Computed values

* Lu4S9Tm2 [P1, #1]: r²SCAN volume of the unit cell 361.1 Å³, number of atoms in the cell 15, volume per atom 24.07 Å³
* Mg2O4S2 [Pna21, #33]: r²SCAN volume of the unit cell 508.2 Å³, number of atoms in the cell 32